Simulation summary

r2SCAN meta-GGA gives Ba2Pd4AuIn3 (space group P-4m2) an electric field gradient (EFG) Vzz at barium nuclei of 0.78 ×10²¹ V/m², a Ba quadrupolar asymmetry parameter ηQ of 0.55, a modulus of the barium nuclear quadrupole coupling e²Qq/h of 4.46 MHz and a max. NQR freq. (Ba) of 2.34 MHz.
PET-OMAD-S+D3(BJ) (machine-learned potential) gives As3In7P2Sb2 (space group R3m, rhombohedral) an atomic volume of 28.2 Å3/atom.
r2SCAN with HSE06 band edges predicts that an interstitial Ru atom (Ru_i) in monoclinic zirconia (space group P21/c, monoclinic) (in the growth that favours it most) (remark: further charges may be stable) has a defect formation energy ΔHD,q (q = +4, EF = EV) of -4.79 eV, a defect formation energy ΔHD,q (q = +3, EF = EV) of -3.52 eV, a defect formation energy ΔHD,q (q = +2, EF = EV) of -1.56 eV, a defect formation energy ΔHD,q (q = 0, EF = EV) of 4.77 eV, a defect formation energy ΔHD,q (q = -1, EF = EV) of 9.38 eV and a defect formation energy ΔHD,q (q = -2, EF = EV) of 13.70 eV.
r2SCAN+U predicts that Ruddlesden-Popper F7K3Ni2 has an effective mass of holes in the a–b plane of 30 m_0.
r2SCAN+rVV10 predicts that AgGeTe2 (space group Pmn21, orthorhombic) has a maximum ρλ over the transport axes of 231 ×10⁻¹⁶ Ω m².
r2SCAN meta-GGA predicts that the (010) surface of FrLi2As (space group Pmmn) (14.1 Å film) has a surface EA of 1.81 eV.
r2SCAN meta-GGA gives Ge3NbO9Rb (space group P-6c2, hexagonal) a modulus of the germanium nuclear quadrupole coupling e²Qq/h of 24.3 MHz, a max. NQR freq. (Ge) of 4.01 MHz, an electric field gradient (EFG) Vzz at niobium nuclei of -2.84 ×10²¹ V/m², a Nb quadrupolar asymmetry parameter ηQ of 0.00, a modulus of the niobium nuclear quadrupole coupling e²Qq/h of 22.0 MHz and a max. NQR freq. (Nb) of 3.67 MHz.
r2SCAN meta-GGA gives Ca2Ge3NiPt4 (space group P-4m2, tetragonal) a density of states at the Fermi energy including spin-orbit interaction of 0.61 per eV per atom.